Simulation summary

According to DFT (r2SCAN), Cu₂CrTi₃S₈ (R-3m) has an orbital-resolved DOS at E_F for Cu 3d (eV⁻¹ per Cu atom) of 0.077, an orbital-resolved DOS at E_F for Cr 3d (eV⁻¹ per Cr atom) of 0.17, an orbital-resolved DOS at E_F for Ti 3d (eV⁻¹ per Ti atom) of 1.14 and an orbital-resolved DOS at E_F for S 3p (eV⁻¹ per S atom) of 0.078.
At the DFT (r2SCAN) level, Ga3PSe3 (Pmn21) shows a 44 component of the elastic stiffness tensor in Voigt notation of 33.5 GPa, a 55 component of the elastic stiffness tensor in Voigt notation of 38.6 GPa and a 66 component of the elastic stiffness tensor in Voigt notation of 14.0 GPa.
According to r2SCAN shifted to the HSE06 gap, Li2Cu2US4 (C2/m) has a refractive index at 589 nm in a direction 27° from the a axis of 2.52, a n at 589 nm along the indicatrix axis 58° from the crystallographic c axis of 2.95 and an index of refraction for b-polarized light (589 nm) of 3.48.
According to DFT (r2SCAN), Sr₂CePaO₆ (P2₁/c) has an E_f of -3.58 eV atom⁻¹.
According to r2SCAN+D3(BJ), the (110) face of LiCdBO₃ (lithium cadmium borate) (P-1) (13.1 Å thick film) has an E_vac − E_VBM of 5.36 eV.
At the DFT (r2SCAN) level, CaTaBO5 (C2/c) shows an electron effective mass m* of 1.30 m₀.
At the DFT (PBEsol) level, Ag2ZnSnS4 (I-42m) (+1% biaxial strain in the (110) plane, other dimensions held) (remark: without LO-TO splitting) shows a highest-frequency Γ mode without LO–TO splitting of 322 cm⁻¹.
At the hybrid DFT (HSE06) level, electrons trapped by the film itself in amorphous HfSiO4 (mean over sites) (remark: this method missed its lab check; a learned potential made the glass; often inside a band) shows a vertical level position in the gap measured from E_V, charge change -1 to -2 of 6.65 eV and an E_CBM − ε_vert(-1→-2) of -0.71 eV.